DFT results

According to PBEsol+DMFT, TaNbAs2 (Imm2) (under biaxial strain of +2.4% in the (001) plane) has an electronic heat capacity coefficient γ of 0.632 mJ/(mol K²).

At the PBEsol+DMFT level, VS2 (R3m) shows an electronic heat capacity coefficient γ of 8.619 mJ/(mol K²).